First-principles data

PBEsol predicts that tetragonal Na2O (P4_2/mnm, No. 136) has a theoretical density of 2.074 g/cm³, an avg. NN distance rNN of 2.284 Å, an a of 5.224 Å, a lattice parameter c of 3.636 Å and a mean distance d_avg of the 3 nearest atoms from the Na site of 2.295 Å. Experimentally, Na2O (fluorite, Fm-3m) has a density of 2.39 g/cm³ (X-ray). HSE06 predicts that orthorhombic Al2GaBAs4 (Pmm2, No. 25) has a theoretical density of 4.423 g/cm³, an avg. NN distance rNN of 2.277 Å, an a of 3.829 Å, a unit-cell parameter b of 7.715 Å, a lattice parameter c of 5.519 Å and an average bond length from Al to its 4 closest atoms of 2.431 Å. r2SCAN+rVV10 gives SrLaZnRuO6 (Pc) a theoretical density of 6.63 g/cm³, a formation energy with respect to competing phases of -20 meV/atom and an energy of cohesion of 5.62 eV atom⁻¹. r2SCAN+rVV10 predicts that monoclinic BiPtAlSe4 (C2/m, No. 12) has a theoretical density of 6.79 g/cm³, a formation energy with respect to competing phases of 53 meV/atom and an energy of cohesion of 3.91 eV atom⁻¹. r2SCAN predicts that orthorhombic Hf3C2N (Immm, No. 71) has a theoretical density of 13.02 g/cm³, a formation energy with respect to competing phases of -8 meV/atom, an energy of cohesion of 8.00 eV atom⁻¹ and a density of states at the Fermi level of 0.17 per eV per atom. r2SCAN gives AgZr2(PO4)3 (R-3c) a theoretical density of 3.68 g/cm³. r2SCAN predicts that perovskite CaTcO3 has a theoretical density of 5.33 g/cm³, a formation energy with respect to competing phases of -55 meV/atom and an energy of cohesion of 5.80 eV atom⁻¹. a learned potential predicts that Si-Al-Y-O glass (cation ratio Si:Al:Y = 74:18:8) has a mass per unit volume of 2.488 g/cm³, an atomic number density of 68.633 atoms/nm³ and a ⟨CN_cation⟩ of 4.196. r2SCAN gives orthorhombic Mg3MnTe4 (Pmm2, No. 25) a theoretical density of 3.98 g/cm³, a formation energy with respect to competing phases of 10 meV/atom and an energy of cohesion of 3.12 eV atom⁻¹. r2SCAN+rVV10 predicts that Al-Hf-Nb-O glass (cation ratio Al:Hf:Nb = 57:24:19) (remark: a learned potential made the glass) has a density (d) of 5.211 g/cm³, a Young modulus of 130.471 GPa, a ⟨CN_cation⟩ of 5.276, a mean bond length of 1.932 Å and a ΔEf of -3.243 eV atom⁻¹. r2SCAN+rVV10 gives trigonal PtCu2P2 (P-3m1, No. 164) a theoretical density of 8.98 g/cm³, a formation energy with respect to competing phases of 411 meV/atom, an energy of cohesion of 4.36 eV atom⁻¹ and a density of states at the Fermi level of 0.42 per eV per atom. PBEsol gives trigonal Mg2Hg2SeTe3 (P3m1, No. 156) a theoretical density of 5.814 g/cm³, an avg. NN distance rNN of 2.741 Å, an a of 4.515 Å, a lattice parameter c of 14.75 Å and a mean distance d_avg of the 4 nearest atoms from the Mg site of 2.776 Å. PBEsol predicts that tetragonal Zr2CdAl (P4/mmm, No. 123) has a theoretical density of 6.795 g/cm³, an avg. NN distance rNN of 2.945 Å, an a of 2.997 Å, a lattice parameter c of 8.758 Å and a mean distance d_avg of the 12 nearest atoms from the Cd site of 3.113 Å. r2SCAN+rVV10 gives amorphous Ge48In11S25Se16 (remark: a learned potential made the glass) a mass per unit volume of 4.67 g/cm³. r2SCAN+rVV10 gives cubic MnN (F-43m, No. 216) a theoretical density of 5.27 g/cm³, a formation energy with respect to competing phases of 173 meV/atom, an energy of cohesion of 4.62 eV atom⁻¹ and a density of states at the Fermi level of 0.70 per eV per atom. r2SCAN gives rhombohedral Ca3GdTe4 (R-3m, No. 166) a theoretical density of 5.16 g/cm³, a formation energy with respect to competing phases of 26 meV/atom, an energy of cohesion of 4.24 eV atom⁻¹ and a density of states at the Fermi level of 0.26 per eV per atom. rev-vdW-DF2 predicts that 3R-TaS2 has a theoretical density of 7.01 g/cm³ and a formation energy with respect to competing phases of -5 meV/atom. Experimentally, TaS2 (hexagonal, P63/mmc) has a density of 6.86 g/cm³. r2SCAN gives orthorhombic ZnGa2SiO6 (Cmcm, No. 63) a theoretical density of 5.40 g/cm³ and an energy of cohesion of 5.16 eV atom⁻¹. r2SCAN+rVV10 predicts that tetragonal Zr2CuSb3 (P-4m2, No. 115) has a theoretical density of 7.72 g/cm³, a formation energy with respect to competing phases of 69 meV/atom, an energy of cohesion of 4.63 eV atom⁻¹ and a density of states at the Fermi level of 0.46 per eV per atom. r2SCAN predicts that Cu2BeSnTe4 (I-42m) has a theoretical density of 5.88 g/cm³, a formation energy with respect to competing phases of 23 meV/atom and an energy of cohesion of 3.22 eV atom⁻¹. r2SCAN+rVV10 gives Sn-Ga-O glass (cation ratio Sn:Ga = 51:49) (remark: a learned potential made the glass) a mass per unit volume of 6.07 g/cm³. r2SCAN gives glassy tantalum-zirconium (63 at.% Ta and 37 at.% Zr) (remark: a learned potential made the glass; some cells are partly ordered) a mass per unit volume of 12.1 g/cm³. r2SCAN predicts that CaLaN3 (Cmcm) has a theoretical density of 4.73 g/cm³, a formation energy with respect to competing phases of 29 meV/atom, an energy of cohesion of 5.05 eV atom⁻¹ and a density of states at the Fermi level of 0.06 per eV per atom. r2SCAN+rVV10 predicts that germanium-tellurium-sulfur glass (24 at.% Ge, 48 at.% Te and 28 at.% S) (remark: a learned potential made the glass) has a density (d) of 4.508 g/cm³, a Young modulus of 18.735 GPa, an average coordination number of 2.523, a mean bond length of 2.496 Å and a ΔEf of -0.076 eV atom⁻¹. r2SCAN gives Sr2ZnWO6 (I4/m) a theoretical density of 6.92 g/cm³, a formation energy with respect to competing phases of -4 meV/atom and an energy of cohesion of 5.72 eV atom⁻¹. r2SCAN+rVV10 gives germanium-silicon-tellurium glass (37 at.% Ge, 31 at.% Si and 32 at.% Te) (remark: a learned potential made the glass) a density (d) of 4.682 g/cm³, a Young modulus of 49.579 GPa, an average coordination number of 3.373, a mean bond length of 2.517 Å and a ΔEf of 0.109 eV atom⁻¹. r2SCAN predicts that Y5ThN6 (C2/m) has a theoretical density of 6.95 g/cm³, a formation energy with respect to competing phases of 1 meV/atom, an energy of cohesion of 6.53 eV atom⁻¹ and a density of states at the Fermi level of 0.14 per eV per atom. r2SCAN gives Ni3Hg2Sn (Fmm2) a theoretical density of 11.34 g/cm³, a formation energy with respect to competing phases of 87 meV/atom, an energy of cohesion of 3.03 eV atom⁻¹ and a density of states at the Fermi level of 0.43 per eV per atom. r2SCAN gives trigonal TiVPbC (P-3m1, No. 164) a theoretical density of 8.82 g/cm³, a formation energy with respect to competing phases of 87 meV/atom, an energy of cohesion of 5.41 eV atom⁻¹ and a density of states at the Fermi level of 0.50 per eV per atom. PBEsol gives rhombohedral NaZn4AuSc2O8 (R-3m, No. 166) a theoretical density of 5.97 g/cm³ and a formation energy with respect to competing phases of 31 meV/atom. r2SCAN+rVV10 predicts that amorphous Al56Nb44 oxide (remark: a learned potential made the glass) has a density (d) of 3.985 g/cm³, a Young modulus of 111.139 GPa, a ⟨CN_cation⟩ of 5.088, a mean bond length of 1.893 Å and a ΔEf of -3.023 eV atom⁻¹. r2SCAN predicts that tetragonal Pd4CuGaP (P4/mmm, No. 123) has a theoretical density of 9.74 g/cm³, a formation energy with respect to competing phases of 23 meV/atom, an energy of cohesion of 4.27 eV atom⁻¹ and a density of states at the Fermi level of 0.35 per eV per atom.